Crystal, Space group, Functional, Result
tetragonal Nd2Re3Si5, "P4/mnc, no. 128", r²SCAN, Im ε_inter at ħω = 0.5 eV 35; Im ε_inter at ħω = 0.75 eV 31; Im ε_inter at ħω = 1 eV 29; Im ε_inter at ħω = 1.25 eV 22; Im ε_inter at ħω = 1.5 eV 18; Im ε_inter at ħω = 2 eV 15
monoclinic Y6SnP2S3, "C2/m, no. 12", r²SCAN, Im ε_inter at ħω = 0.5 eV 23; Im ε_inter at ħω = 0.75 eV 11; Im ε_inter at ħω = 1 eV 6.2; Im ε_inter at ħω = 1.25 eV 5.0; Im ε_inter at ħω = 1.5 eV 5.9; Im ε_inter at ħω = 2 eV 6.6
Mg5Rh2Pt, Pbam, r²SCAN, Im ε_inter at ħω = 0.5 eV 75; Im ε_inter at ħω = 0.75 eV 48; Im ε_inter at ħω = 1 eV 36; Im ε_inter at ħω = 1.25 eV 27; Im ε_inter at ħω = 1.5 eV 20; Im ε_inter at ħω = 2 eV 17
orthorhombic NiPdAuIn, "Pmmm, no. 47", r²SCAN, Im ε_inter at ħω = 0.5 eV 38; Im ε_inter at ħω = 0.75 eV 71; Im ε_inter at ħω = 1 eV 65; Im ε_inter at ħω = 1.25 eV 43; Im ε_inter at ħω = 1.5 eV 31; Im ε_inter at ħω = 2 eV 21
orthorhombic CuAgIn, "Pnma, no. 62", r²SCAN, Im ε_inter at ħω = 0.5 eV 52; Im ε_inter at ħω = 0.75 eV 42; Im ε_inter at ħω = 1 eV 35; Im ε_inter at ħω = 1.25 eV 30; Im ε_inter at ħω = 1.5 eV 30; Im ε_inter at ħω = 2 eV 22
MgNiGa, Imma, r²SCAN, Im ε_inter at ħω = 0.5 eV 66; Im ε_inter at ħω = 0.75 eV 56; Im ε_inter at ħω = 1 eV 32; Im ε_inter at ħω = 1.25 eV 23; Im ε_inter at ħω = 1.5 eV 23; Im ε_inter at ħω = 2 eV 16
orthorhombic Ba2MgPt2, "Immm, no. 71", r²SCAN, Im ε_inter at ħω = 0.5 eV 29; Im ε_inter at ħω = 0.75 eV 27; Im ε_inter at ħω = 1 eV 20; Im ε_inter at ħω = 1.25 eV 18; Im ε_inter at ħω = 1.5 eV 15; Im ε_inter at ħω = 2 eV 9.9
orthorhombic Sc6AgZn5, "Cmmm, no. 65", r²SCAN, Im ε_inter at ħω = 3 eV 10; Im ε_inter at ħω = 5 eV 7.2
tetragonal ordered In0.5Ga0.5S, "I4/mcm, no. 140", r²SCAN, Im ε_inter at ħω = 3 eV 3.8; Im ε_inter at ħω = 5 eV 12
tetragonal La2Pt3ZnGe4, "P-4m2, no. 115", r²SCAN, Im ε_inter at ħω = 0.5 eV 51; Im ε_inter at ħω = 0.75 eV 29; Im ε_inter at ħω = 1 eV 22; Im ε_inter at ħω = 1.25 eV 18; Im ε_inter at ħω = 1.5 eV 17; Im ε_inter at ħω = 2 eV 12
YPd6Au5, Cmmm, r²SCAN, Im ε_inter at ħω = 3 eV 15; Im ε_inter at ħω = 5 eV 6.0
rhombohedral Ca3Pd7Ag2, "R-3m, no. 166", r²SCAN, Im ε_inter at ħω = 3 eV 9.9; Im ε_inter at ħω = 5 eV 4.5
rhombohedral Mg2In2Ga15, "R-3m, no. 166", r²SCAN, Im ε_inter at ħω = 3 eV 10; Im ε_inter at ħω = 5 eV 2.1
orthorhombic Y6Zn5Si, "Cmmm, no. 65", r²SCAN, Im ε_inter at ħω = 0.5 eV 33; Im ε_inter at ħω = 0.75 eV 14; Im ε_inter at ħω = 1 eV 15; Im ε_inter at ħω = 1.25 eV 22; Im ε_inter at ħω = 1.5 eV 26; Im ε_inter at ħω = 2 eV 22
tetragonal Y2ScSnC, "P4/mmm, no. 123", r²SCAN, Im ε_inter at ħω = 0.5 eV 0.33; Im ε_inter at ħω = 0.75 eV 4.7; Im ε_inter at ħω = 1 eV 11; Im ε_inter at ħω = 1.25 eV 21; Im ε_inter at ħω = 1.5 eV 14; Im ε_inter at ħω = 2 eV 16
YPd2Bi, Pmmn, r²SCAN, Im ε_inter at ħω = 3 eV 11; Im ε_inter at ħω = 5 eV 11
tetragonal Ba2PdPt3Ge4, "P-4m2, no. 115", r²SCAN, Im ε_inter at ħω = 0.5 eV 56; Im ε_inter at ħω = 0.75 eV 51; Im ε_inter at ħω = 1 eV 38; Im ε_inter at ħω = 1.25 eV 25; Im ε_inter at ħω = 1.5 eV 21; Im ε_inter at ħω = 2 eV 11
tetragonal ordered BaPd2As1.5P0.5, "P-4m2, no. 115", r²SCAN, Im ε_inter at ħω = 3 eV 5.6; Im ε_inter at ħω = 5 eV 7.1
cubic ZrNi4Ru, "F-43m, no. 216", r²SCAN, Im ε_inter at ħω = 0.5 eV 83; Im ε_inter at ħω = 0.75 eV 101; Im ε_inter at ħω = 1 eV 72; Im ε_inter at ħω = 1.25 eV 44; Im ε_inter at ħω = 1.5 eV 37; Im ε_inter at ħω = 2 eV 24
tetragonal CaMg4Si2, "P42/mnm, no. 136", r²SCAN, Im ε_inter at ħω = 3 eV 17; Im ε_inter at ħω = 5 eV 4.7
cubic WFeRuZn, "F-43m, no. 216", r²SCAN, Im ε_inter at ħω = 3 eV 29; Im ε_inter at ħω = 5 eV 11
orthorhombic CaMg2Ag, "Cmcm, no. 63", r²SCAN, Im ε_inter at ħω = 3 eV 3.3; Im ε_inter at ħω = 5 eV 2.2
tetragonal TaRh3Al2, "P4/mmm, no. 123", r²SCAN, Im ε_inter at ħω = 0.5 eV 19; Im ε_inter at ħω = 0.75 eV 19; Im ε_inter at ħω = 1 eV 20; Im ε_inter at ħω = 1.25 eV 23; Im ε_inter at ħω = 1.5 eV 26; Im ε_inter at ħω = 2 eV 20
tetragonal Sc4SnGe2, "I-42d, no. 122", r²SCAN, Im ε_inter at ħω = 0.5 eV 23; Im ε_inter at ħω = 0.75 eV 31; Im ε_inter at ħω = 1 eV 40; Im ε_inter at ħω = 1.25 eV 27; Im ε_inter at ħω = 1.5 eV 25; Im ε_inter at ħω = 2 eV 20